First-principles data

r2SCAN+rVV10 run on GaAs (P42/mnm) finished: unit cell volume = 189.8 Å³, number of formula units Z = 4
BLYP run on YRhH6 (R-3m) finished: unit cell volume (hexagonal axes, 24 atoms) = 209.3 Å³
sX-LDA run on HfZrPtSe6 (P3m1) finished: unit cell volume (Z = 1) = 205.5 Å³
DFT-PBEsol run on Nb2Fe3Co (R-3m) finished: cell volume (hexagonal axes) = 223.4 Å³, number of atoms in the cell = 18
DFT-r2SCAN run on In9B (P-3m1) finished: volume of the conventional unit cell = 1955 Å³, number of atoms in the cell = 80
DFT-r2SCAN run on TaRh2 (Immm) finished: unit cell volume = 90.46 Å³, number of formula units Z = 2
SevenNet-0 (machine-learned potential) run on NaLuBi2O6 (R3) finished: unit-cell volume (hexagonal axes) = 453.9 Å³, number of formula units Z = 3
PET-OMAD-S (machine-learned potential) run on CdZnSSe (P3m1) finished: unit-cell volume = 281.6 Å³, number of atoms in the cell = 12
DFT (LDA) run on Nb3Au5 (Im-3m) finished: unit cell volume (16 atoms) = 274.9 Å³
DFT-r2SCAN run on Hf9Ni11 (I4/m) finished: volume of the unit cell = 614.4 Å³, number of formula units Z = 2, volume per atom = 15.36 Å³
DFT-PBEsol run on RbN3 (P4/mmm) finished: unit cell volume (Z = 1) = 76.65 Å³
DFT-r2SCAN run on Nb3W2Mo2 (R-3m) finished: volume of the conventional unit cell (hexagonal axes) = 347.5 Å³, number of formula units Z = 3, volume per atom = 16.55 Å³